DFT results

Cs$_2$AgCl in No. 63
functional: SevenNet-0 (machine-learned potential)
remark: without LO-TO splitting
maximum zone-center phonon frequency (no LO-TO splitting): 154 cm⁻¹

Ba$_2$V$_2$O$_5$ in No. 123
functional: r2SCAN+U
Drude plasma frequency: 0.80 eV
rms Fermi velocity ⟨v_F²⟩^(1/2): 1.09 ×10⁵ m/s
ρ·λ: 99.6 ×10⁻¹⁶ Ω m²
smallest intraband plasma frequency: 0.53 eV
maximum plasma frequency: 0.91 eV
resistivity–mean free path product along the best axis: 78.6 ×10⁻¹⁶ Ω m²